First-principles data

Compound; Space group; System; Theory; Remark; Formation energy [eV per atom]
monoclinic WVSiGe3; Cm; -; rev-vdW-DF2; doubtful: it includes the strain energy of another functional's geometry; -0.11
trigonal manganese hexacyanoosmate(II); P-31m; -; r2SCAN meta-GGA; -; -0.04
Ga0.5Al1.5O3; R-3c; random alloy; r2SCAN meta-GGA; -; -2.99
orthorhombic Zr2V2SnGe; Imma; -; r2SCAN meta-GGA; -; -0.52
Ba2Au4InBi3; P-4m2; -; r2SCAN+rVV10; -; -0.57
Al3MoRu2; P4/mmm; -; GAM; -; -0.48
FeTaSe4; P2/m; -; r2SCAN+rVV10; -; -0.59
HfNiPdPt; Pmmm; -; r2SCAN meta-GGA; -; -0.84
trigonal Co3PtNi2; P3m1; -; SevenNet-l3i5 (machine-learned potential); -; 0.05
monoclinic ZnGa6Sn2; C2/m; -; r2SCAN meta-GGA; -; 0.14
Ta2Nb3; Fmmm; -; DFT (PBEsol); -; 0.00
orthorhombic ordered K0.75Na0.25Cl; Cmmm; -; MACE-MPA-0 (machine-learned potential); -; -2.00